Simulation summary

| compound | space group | case | method | remark | thermopower at 900 K for a doping level of 1e+18 cm⁻³ [μV K⁻¹] | thermopower at 900 K for a doping level of 1e+19 cm⁻³ [μV K⁻¹] | thermopower at 900 K for a doping level of 1e+20 cm⁻³ [μV K⁻¹] | thermopower at 900 K for a doping level of 1e+21 cm⁻³ [μV K⁻¹] |
|---|---|---|---|---|---|---|---|---|
| La2BiInO7 | Imma | holes | HSE06 with spin–orbit coupling | - | 692 | 494 | 298 | 114 |
| Cs2Li2GeO4 | #2 | p-type transport | r2SCAN with spin–orbit coupling | The holes are so heavy that they may hop rather than move in bands, which the calculation assumes | 819 | 621 | 423 | 226 |
| MgGa2SnO6 | #146 | p-type transport | HSE06 with spin–orbit coupling | - | 875 | 677 | 479 | 283 |
| LaBi3S6 | #11 | p-type transport | r2SCAN with spin–orbit coupling | The undoped crystal's own electrons and holes change the coefficient by 10 μV/K or more up to 10¹⁸ per cm³ at 900 K, and the second set's often at heavier doping and lower temperature too. Those values hang on the gap, and on giving electrons and holes the same relaxation time. r2SCAN usually makes a gap too narrow. HSE06 gives these bands a gap of 1.32 eV | 417 | 513 | 321 | 130 |